First-principles data

| compound | symmetry | case | theory | remark | result |
|---|---|---|---|---|---|
| CrMo2Te6 | C2/m | - | r2SCAN+rVV10 | - | ρλ along the worst axis 70.4 ×10⁻¹⁶ Ω m² |
| MgTiF6 | R-3 | at 600 K | r²SCAN | - | frequency at 50% cumulative lattice thermal conductivity for 100 nm grains 107 cm-1; frequency at 90% cumulative lattice thermal conductivity for 100 nm grains 397 cm-1 |
| YPd2Al | P63/mmc | at 12 GPa | OFR2 | - | calculated band gap E$_g$ 0.00 eV |
| SrPdSn6 | Amm2 | - | r²SCAN | - | B$_0$ 45 GPa |
| C15 YPt$_2$(111) deposited on orthorhombic lead(II) oxide (100) | - | - | r2SCAN+rVV10 | this method failed a lab check: work of separation | interface separation energy 0.974 J m-2 |
| fluorite-type PtIn$_2$(111) deposited on cubic beryllium sulfide (111)A, lattice match 2 | - | - | r2SCAN+rVV10 | this method failed a lab check: work of separation | interface separation energy 0.467 J m-2 |
| Sn3Bi8 | P-1 | - | r2SCAN+rVV10 | - | average volume of tin atoms by Bader partitioning 28.3 Å^3; average volume of bismuth atoms by Bader partitioning 32.9 Å^3 |
| LiGdTe$_2$ (lithium gadolinium telluride) | R$\bar{3}$m, no. 166 | - | r2SCAN+SOC | - | orbital moment of Gd for a-axis magnetisation 0.020 Bohr magnetons |
| Na$_2$PdCl$_6$ (sodium palladium chloride) | R$\bar{3}$, no. 148 | - | HSE | - | calculated E$_g$ (direct) 2.82 eV; bandgap calculated with spin–orbit coupling (SOC) 2.53 eV |
| intermetallic Nb$_2$RuIr | P4/mmm, no. 123 | - | r²SCAN | - | volume per atom 15.8 Å³/atom |
| fcc silver(110)/triclinic HZO(101) [baddeleyite (-101)] Schottky contact | - | - | r2SCAN+rVV10 with HSE06 band edges | this method failed a lab check: a barrier's change between two metals on one substrate | Schottky barrier height for electrons 1.63 eV; Schottky barrier height for holes 3.74 eV |
| O$_4$SiZr | I4$_1$/amd, no. 141 | interstitial H complexed with F replacing O (H$_{\mathrm{i}}$–F$_{\mathrm{O}}$) | HSE | - | defect magnetic moment μ in the q = +2 state 0 Bohr magnetons; defect magnetic moment μ in the q = 0 state 0 Bohr magnetons; defect magnetic moment μ in the q = -1 state 1 Bohr magnetons; defect magnetic moment μ in the q = -2 state 0 Bohr magnetons |
| Rb3Co2F9 | C2 | - | r2SCAN+U shifted to the HSE06 gap | - | direct absorption onset at α = 1 μm⁻¹ 4.27 eV; calculated onset energy in excess of the band gap E$_g$ 0.19 eV; direct absorption onset at α = 10 μm⁻¹ 4.91 eV; direct absorption coefficient at 589 nm 0.00 per μm; ideal PCE at 0.5 μm absorber thickness (direct transitions only) 0.0 % |
| GeSiTe glass (atomic ratio Ge:Si:Te = 12:8:80) | - | - | r2SCAN+rVV10 | a learned potential made the glass | mass density ρ$_m$ 5.32 g/cm^3 |
| Sr$_2$Co$_2$O$_5$ (strontium cobalt oxide) | Ima2, no. 46 | - | rVV10 | - | net spin moment 0.13 μB per atom |
| Al$_2$GaPSb$_2$ | P3m1, no. 156 | +3.6% biaxial strain in the (0001) plane, other dimensions held | GGA-PBEsol | - | strain energy E$_s$ 26.45 meV atom⁻¹; average in-plane normal stress (+ tensile, − compressive) 4.209 GPa |